Calculated properties

According to DFT-r2SCAN, NbSi₄V₃ in Pmmm, No. 47 has a volume of the unit cell (Z = 1) of 107.9 Å³.